DFT results

As2 Hg1 (P6_3/mmc, #194)
functional: HSE06+D3
total spin moment: 0.00 μB/formula unit

Ca2 I1 P1 (R-3m, #166)
functional: hybrid DFT (HSE06)
total spin moment: 0.00 μB/formula unit

NaTbSe2 (R-3m)
functional: r2SCAN+rVV10
remark: 4f moments left out
total spin moment: 0.00 μB/formula unit

Ir2 Ni1 Ru1 (P4/mmm, #123)
functional: DFT (r2SCAN)
total spin moment: 0.73 μB/formula unit

Fe7 O18 Ti5 (P1, #1)
functional: r2SCAN+U
total spin moment: 20.00 μB/formula unit

Cr2 N5 Nb2 Ru1 (Imm2, #44)
functional: TASK
remark: another spin order may be lower
total spin moment: 5.39 μB/formula unit

MnNi2Pd2Cu3 (P4mm)
functional: PBEsol+SOC
remark: another spin order may be lower
total spin moment: 3.86 μB/formula unit

In2 O5 Pb1 (Pnma, #62)
functional: DFT (r2SCAN)
total spin moment: 0.00 μB/formula unit

NbBe2 (Fd-3m)
functional: DFT (r2SCAN)
total spin moment: 0.00 μB/formula unit

Hf1 Se2 Te2 V1 (P-3m1, #164)
functional: rev-vdW-DF2
remark: another spin order may be lower
total spin moment: 1.22 μB/formula unit

Mn7 W6 (R-3m, #166)
functional: DFT (r2SCAN)
total spin moment: 0.00 μB/formula unit

LiMgNiSb (F-43m)
functional: hybrid DFT (HSE06)
total spin moment: 0.00 μB/formula unit

Cs2 F6 Rb1 Ru1 (I4/m, #87)
functional: hybrid DFT (HSE06)
remark: another spin order may be lower
total spin moment: 1.0 μB/formula unit

Pt2 Se3 Tl1 (P-3m1, #164)
functional: DFT (r2SCAN)
total spin moment: 0.00 μB/formula unit

Ga3 N6 Ti8 (P-6m2, #187)
functional: DFT (r2SCAN)
total spin moment: 0.00 μB/formula unit

Cs3CoO3Br (P-1)
functional: r2SCAN+U
total spin moment: 0.00 μB/formula unit

pyrite-type MgTe2
functional: r2SCAN+rVV10
total spin moment: 0.00 μB/formula unit

Cs2NaCuCl6 (Fm-3m)
functional: r2SCAN+rVV10
total spin moment: 0.00 μB/formula unit

Ca1 O4 V2 (Fd-3m, #227)
functional: DFT-PBEsol
remark: another spin order may be lower
total spin moment: 4.0 μB/formula unit

Cu3 O4 Sr1 (P4/mmm, #123)
functional: DFT-PBEsol
remark: doubtful; other calculations of this phase find no net moment
total spin moment: 0.61 μB/formula unit

Cu2 Fe1 Mg1 (R3m, #160)
functional: DFT (r2SCAN)
remark: the magnetic order is undecided
total spin moment: 0.00 μB/formula unit

Co2 Ga1 Ge1 Mn2 (Pmc2_1, #26)
functional: DFT (r2SCAN)
total spin moment: 8.9 μB/formula unit

LiCuZnIn2Te5 (P1)
functional: r2SCAN+rVV10
total spin moment: 0.00 μB/formula unit

Bi1 Ir1 Lu1 (F-43m, #216)
functional: DFT-PBE
total spin moment: 0.00 μB/formula unit

Al3 Mo1 Tm2 (R-3m, #166)
functional: DFT (r2SCAN)
remark: 4f moments left out; the magnetic order is undecided
total spin moment: 0.5 μB/formula unit

As1 Fe2 S3 (Pm, #6)
functional: DFT (r2SCAN)
total spin moment: 0.00 μB/formula unit

Mn2 Ni3 Pt1 (P4/mmm, #123)
functional: DFT (LDA)
remark: another spin order may be lower
total spin moment: 7.65 μB/formula unit

K2NiF4-type CaNdAlO4 (I4mm, #107)
functional: r2SCAN+rVV10
remark: 4f moments left out
total spin moment: 0.00 μB/formula unit

Ag2MgSnSe4 (I-42m)
functional: r2SCAN+rVV10
total spin moment: 0.00 μB/formula unit

Cs2TlAgBr6 (Fm-3m)
functional: DFT (r2SCAN)
total spin moment: 0.00 μB/formula unit

Ge1 Nb2 O6 (C2/c, #15)
functional: r2SCAN+rVV10
total spin moment: 0.00 μB/formula unit

B1 La1 Ni2 Pt1 (Imma, #74)
functional: DFT (r2SCAN)
total spin moment: 0.00 μB/formula unit